Simulation summary

Compound & Space group & Case & Theory & Remark & Result & measured \\
\hline
Ba2SiO4 & I4/mmm & - & DFT-PBEsol & doubtful: two programs disagree under PBEsol & formation energy -2.79 eV/atom & Ba2SiO4 (Pnma): formation enthalpy = -3.383 eV/atom (298 K) \\
Ca2Si5N8 & Cc & - & DFT-r2SCAN & - & magnetic moment 0.00 μB/atom & - \\
AmNbO4 & P2/c, no. 13 & - & DFT-r2SCAN & - & electrons per atom (filled shells, Am 6d) 1.1; band centre from the valence band top (filled shells, Am 6d) -4.82 eV; electrons per atom (filled shells, Am 5f) 6.2; band centre from the valence band top (filled shells, Am 5f) -0.48 eV; electrons per atom (filled shells, Nb 4d) 2.5; band centre from the valence band top (filled shells, Nb 4d) -5.34 eV & - \\
Zr4IrPd & Cmmm, no. 65 & - & DFT-r2SCAN & - & resistivity times mean free path along worst axis 16.2 ×10⁻¹⁶ Ω m² & - \\
Zr6MoSb2 & P-62m & - & DFT-r2SCAN & - & unscreened plasma energy of free electrons 2.42 eV; least unscreened plasma energy over polarisations 1.85 eV; lowest plasmon 17.15 eV; sunlight absorbed by an opaque piece 41 %; daylight through a 10 nm film 22 %; width of hyperbolic range 0.00 eV & - \\
La4O4Se2S & Amm2, no. 38 & - & DFT-r2SCAN & - & formation energy -3.13 eV/atom & - \\
Ni3VO4(AsO4) & C2/m & at 300 K & r2SCAN+U & - & cubic forces at classical thermal displacements percent of harmonic 15; four phonon percent of heat carrying phonons scattering 3; tunnelling percent of conductivity 3 & - \\
CaGaSb & Cmcm, no. 63 & - & r2SCAN+rVV10 & - & formation energy -0.79 eV/atom & - \\
Rb2PuTa3O12 & R-3m, no. 166 & - & DFT-r2SCAN & - & energy above hull 34 meV/atom; cohesive energy 6.27 eV/atom; density 6.51 g/cm³; formation energy with spin-orbit coupling -2.823 eV/atom & - \\
ordered Sc0.4In0.4Ga0.2N & Immm, no. 71 & (010) facet, 6.8 Å film & DFT-HSE06 & - & surface energy 0.98 J/m2 & - \\
Fr5SbTe4 & Cm & - & r2SCAN+D4 & - & volume 68.4 Å³/atom & - \\
Zr2V3Cr & R-3m & - & AM05 & - & density of states within about 0.2 eV of the Fermi level 1.489 states/eV per atom & - \\
Ca3Pd4As4 & Pmmm, no. 47 & (110) facet & DFT-r2SCAN & - & work function 3.90 eV & - \\
Y3AgZn2 & P4/mmm & - & MACE-MPA-0 (machine-learned potential) & - & shear modulus (Hill average) 32.13 GPa; Young's modulus (Hill average) 81.70 GPa; elastic constant C11 90.58 GPa; elastic constant C12 44.69 GPa; elastic constant C13 44.27 GPa; elastic constant C33 88.41 GPa & - \\
Rh2O3(II)-type alumina & - & N on the O site (N_O), site 8d at 0.15 0.39 0.4 & r2SCAN with HSE06 band edges & - & emission width at 300 K (electron capture at charge 0) 0.89 eV & - \\
Li2Sn(OH)6·2H2O & P21/c & - & r2SCAN+rVV10 & - & energy above hull 0.0 meV/atom; cohesive energy 3.91 eV/atom; density 2.75 g/cm³; formation energy with spin-orbit coupling -1.396 eV/atom & - \\
HfNi2Si2 & P4/nmm, no. 129 & - & DFT-HSE06 & - & computed band gap 0.00 eV & - \\
Cs2GeCl5I & I4mm, no. 107 & - & PET-OMAD-S (machine-learned potential) & - & volume 31.7 Å³/atom & - \\
Ca3Mg2Al & P4/mmm, no. 123 & - & DFT-r2SCAN & - & electrons per atom (filled shells, Al 3p) 3.1; band centre from the Fermi level (filled shells, Al 3p) -1.33 eV & - \\
orthorhombic SrSnO3 & Pnma & Li on Sr's site & r2SCAN with HSE06 band edges & - & transition level above valence band (0/-1) 0.75 eV; transition level below conduction band (0/-1) 2.78 eV & - \\
Mg18Ti6O23 & Pmmm & - & DFT-r2SCAN & - & bulk modulus 176 GPa & - \\
C20H14ClNO2 & P-1, no. 2 & - & r2SCAN+rVV10 & - & energy above hull 250 meV/atom; cohesive energy 5.31 eV/atom; density 1.46 g/cm³ & - \\
spinel cadmium chromite & Fd-3m, no. 227 & - & DFT-HSE06 & - & computed least direct gap 4.18 eV & - \\
Sc2Ti2Ir3 & R-3m, no. 166 & - & PET-MAD-S 1.6 (machine-learned potential) & without LO-TO splitting & highest zone-center phonon 280 cm-1 & - \\
HfPd5Al & P4/mmm & - & DFT-HSE06 & - & density of states within about 0.2 eV of the Fermi level 0.153 states/eV per atom & - \\
LiCa2AgCl6 & R3 & - & DFT (LDA) & - & median energy of the optical transitions 8.592 eV & - \\
Tl/SiGe(001) interface & - & - & DFT-r2SCAN & - & interface energy 0.731 J/m² & - \\
amorphous (In2O3)0.905(ZrO2)0.095 & - & - & r2SCAN+rVV10 & a learned potential made the glass & density 6.866 g/cm³; Young's modulus 116.430 GPa; mean coordination of the cations 5.720; mean bond length 2.165 Å; formation energy -1.895 eV/atom & - \\
Sr2ZnPdO5 & Cmc21, no. 36 & - & DFT-r2SCAN & - & spontaneous polarisation 45.2 μC/cm²; switching barrier upper bound 31.8 meV/atom; polar well depth upper bound 31.8 meV/atom; ideal switching field upper bound 23.1 MV/cm; non-polar reference's energy above the crystal 31.8 meV/atom & - \\
In5Te6 & C2/m, no. 12 & - & r2SCAN+rVV10 & metallic, and in good metals electrons carry most of the heat & bulk over shear modulus 1.90; longitudinal sound speed 3.34 km/s; transverse sound speed 1.86 km/s; mean sound speed 2.07 km/s; Debye temperature 198 K; minimum lattice thermal conductivity 0.40 W/(m K) & - \\
GeSi2As4 & I-42m, no. 121 & at 600 K & DFT-r2SCAN & - & median free path (heat carriers) 43 nm; median speed (heat carriers) 2.3 km/s; median lifetime (heat carriers) 19 ps & - \\
Sc6S2Se2Te5 & C2/m, no. 12 & - & rev-vdW-DF2 & - & volume 26.8 Å³/atom & - \\